Calculations on tetragonal Ca₂MnNbO₆ (#123) with DFT-PBE yield a volume of the unit cell of 121.6 Å³ and a number of atoms in the cell of 10.